DFT results

Rb2NaCe3S6 in No. 12 | SOGGA11 (remark: another spin order may be lower) | magnetic moment per formula unit: 3.0 μB
FeRhPd in No. 129 | PBEsol+SOC (remark: another spin order may be lower) | total magnetic moment: 3.11 μB per formula unit
Mn2TaAs2F3 in No. 5 | r²SCAN+rVV10 | net moment per formula unit: 0.00 μB
Cu(NO3)2 in No. 2 | r²SCAN+rVV10 | magnetic moment per formula unit: 0.00 μB
CsAgTcBr6 in No. 149 | r²SCAN+rVV10 | magnetic moment: 0.00 μB/formula unit
Pd2TiO6 in Cmmm | r²SCANh | total magnetic moment: 0.00 μB per formula unit
Cu5FeAlRh5O13 in P3m1 | r²SCAN+U (remark: the magnetic order is undecided) | total spin moment: 0.00 μB/formula unit
TiP4O12 in No. 60 | DFT (r2SCAN) | magnetic moment: 0.00 μB/formula unit
K2PbO2 in No. 2 | DFT (r2SCAN) | net moment: 0.00 μB/formula unit
Hf3Se5 in P31m | r²SCAN+D4 (remark: the magnetic order is undecided) | magnetic moment: 1.15 μB/formula unit
FeNiPt2 in P4/mmm | DFT (r2SCAN) | net magnetic moment: 5.17 μB/formula unit
LaRu2Ge2 in I4/mmm | DFT (PBEsol) | total spin moment: 0.00 μB/formula unit
BaVO2S in No. 25 | DFT (r2SCAN) (remark: another spin order may be lower) | total spin moment: 1.00 μB per formula unit
MgTlAs in P4/nmm | DFT (r2SCAN) | magnetic moment per formula unit: 0.00 μB
Cu3NiTe4 in I-42m | r²SCAN+rVV10 | magnetic moment: 0.00 μB per formula unit
VWS3Se in No. 156 | TPSS (remark: another spin order may be lower) | magnetic moment: 0.84 μB per formula unit